Computed values

| Crystal | Space group | Functional | Result |
|---|---|---|---|
| Y2AsPS8 | I-4m2 | DFT (PBEsol) | volume of the conventional unit cell (24 atoms) 564.4 Å³; volume per atom 23.52 Å³ |
| indium aluminum nitride (In5AlN6) | P3m1 | DFT (PBEsol) | volume of the conventional unit cell 175.7 Å³; number of formula units Z 1; volume per atom 14.65 Å³ |